chalcopyrite CuBSe2 in I-42d, B on Se's site | r²SCAN with HSE06 band edges (remark: further charges may be stable) | transition level above valence band (+1/-1): 0.17 eV | transition level below conduction band (+1/-1): 2.22 eV | transition level above valence band (-1/-2): 1.68 eV | transition level below conduction band (-1/-2): 0.71 eV | transition level above valence band (-2/-3): 1.78 eV | transition level below conduction band (-2/-3): 0.61 eV
YB₆ in Pm3̄m | HSE06+D3 | elastic constant C33: 509 GPa | elastic constant C44: 36.2 GPa | elastic constant C66: 36.2 GPa
LaCrO₄F in C2/m | r2SCAN | distance to the next valence band: 0.17 eV
α-quartz GeO₂ in P3₁21, Ge-site vacancy neighboring Si replacing Ge | HSE06 (remark: Si_Ge–v_Ge(-4) may not be converged; Si_Ge–v_Ge can rearrange into a lower defect; v_Ge(-4) may not be converged; v_Ge can rearrange into a lower defect) | binding energy (positive if they attract) (Si_Ge(0) + v_Ge(-4) → Si_Ge–v_Ge(-4)): -0.37 eV
Mg₂CdZn₂Te₅ in I4̄m2, Li replacing Mg, at the chemical potential limit most favorable to the defect | r²SCAN+rVV10 with HSE06 band edges (remark: further charges may be stable) | formation energy with Fermi level in mid gap: 0.02 eV
NiRhSn in P4/nmm | r2SCAN | interband ε2 (3 eV): 11 | interband ε2 (5 eV): 8.9
Tb2Mg in I4/mmm | r2SCAN | unscreened plasma energy of free electrons: 2.88 eV | least unscreened plasma energy over polarisations: 2.55 eV | lowest plasmon: 12.01 eV | sunlight absorbed by an opaque piece: 41 % | daylight through a 10 nm film: 22 % | width of hyperbolic range: 0.00 eV
Au(111) in contact with SrMoO₄(112) | r²SCAN+rVV10 (remark: this method failed a lab check: a work of adhesion's change between two substrates) | work of separation: 0.53 J/m² | work of adhesion (at most twice the metal's surface energy): 0.53 J/m² | contact angle: 124 degrees
Cs₂Hf₂O₅ in C2/m | r2SCAN | electron density of states mass: 0.45 m_e | effective density of conduction states at 300 K: 7.5e+18 per cm³ | distance to the next conduction band: 0.89 eV | hole mass: 4.1 m_e | hole density of states mass: 5.7 m_e | effective density of valence states at 300 K: 3.4e+20 per cm³
stibiocolumbite (NbSbO₄) | r²SCANh | static dielectric constant: 61.8
CoSi4 in P3121 | r2SCAN | field gradient Vzz (Co): -1.96 ×10²¹ V/m² | field gradient's asymmetry (Co): 0.74 | quadrupole coupling size (Co): 19.9 MHz | highest NQR line (Co): 4.03 MHz
AgIn₁₂Bi₃ in P4/mmm | r2SCAN | states at the Fermi level per eV per atom of its element (Ag 4d): 0.047 | states at the Fermi level per eV per atom of its element (In 5s): 0.13 | states at the Fermi level per eV per atom of its element (In 5p): 0.26 | states at the Fermi level per eV per atom of its element (Bi 6s): 0.030 | states at the Fermi level per eV per atom of its element (Bi 6p): 0.53
NH₄CsF₂ in Pnma, F interstitial | r²SCAN with HSE06 band edges | zero phonon line (electron capture at charge 0): 4.87 eV | relaxation energy (electron capture at charge 0): 2.64 eV | emission peak if radiative (electron capture at charge 0): 2.23 eV | emission width at 300 K (electron capture at charge 0): 1.41 eV
C₁₃H₁₅FN₂O₂ in C2/c | r²SCAN+rVV10 | mean Bader charge (C): 0.11 e | mean Bader charge (H): 0.31 e | mean Bader charge (O): -1.26 e | mean Bader charge (N): -1.37 e | mean Bader charge (F): -0.82 e
NbPd₂Pt₉ in P4/mmm | r2SCAN | states at Fermi level with spin-orbit coupling: 1.05 per eV per atom
YScO₂S in P3m1, temperature: 300, grain: 20 | Boltzmann equation in PET-MAD, on a structure that the potential relaxed and DFT didn't | share of the lattice thermal conductivity that is tunnelling between modes at 300 K by the Boltzmann equation in a learned potential: 1.88 % | share of the heat-carrying phonons' scattering that is by four-phonon collisions at 300 K by the Boltzmann equation in a learned potential: 5.0 % | free path beyond which half of the heat is carried at 300 K by the Boltzmann equation in a learned potential: 22.2 nm | lattice thermal conductivity along a at 300 K by the Boltzmann equation in a learned potential: 9.87 W/(m K) | lattice thermal conductivity along b at 300 K by the Boltzmann equation in a learned potential: 9.87 W/(m K) | lattice thermal conductivity along c at 300 K by the Boltzmann equation in a learned potential: 6.79 W/(m K)
In₄Se₃ in Pnnm, I replacing Se, 4g site at (0.36, 0.77, 0) | r²SCAN+rVV10 with HSE06 band edges | transition level above valence band (+1/0): 0.59 eV | transition level below conduction band (+1/0): 0.00 eV
BeHgS₂ in I4̄2d | r2SCAN | mean electron effective mass: 0.24 electron masses
BaSr(CO3)2 in C2/c | r²SCAN shifted to the HSE06 gap | refractive index at 589 nm (at 29° from c): 1.54 | refractive index at 589 nm (along b): 1.69 | refractive index at 589 nm (at 51° from a): 1.70
Ti2Fe3Sb2 in R3m, at 600 K | r2SCAN | frequency below which heat is carried (50%): 79 cm-1 | frequency below which heat is carried (90%): 189 cm-1
banalsite (Na₂BaAl₄Si₄O₁₆) in Iba2 | r2SCAN | hole mass (along c): 8.4 m_e | hole mass (along a): 8.8 m_e | hole mass (along b): 23 m_e
TlFe2AuI8 in C2/m | r²SCAN+U+rVV10 | energy above hull: 130 meV/atom | density: 5.36 g/cm³ | formation energy with spin-orbit coupling: -0.205 eV/atom
KGe₂V₃O₉ in P6₃/mmc | r²SCAN+U | electrons per atom (filled shells, K 3p): 6.0 | band centre from the valence band top (filled shells, K 3p): -13.42 eV | electrons per atom (filled shells, Ge 4s): 0.5 | band centre from the valence band top (filled shells, Ge 4s): -9.54 eV | electrons per atom (filled shells, Ge 4p): 1.0 | band centre from the valence band top (filled shells, Ge 4p): -6.50 eV
Mn₂Pd₃O₈ in C2/m | r²SCAN+U | formation energy: -1.06 eV per atom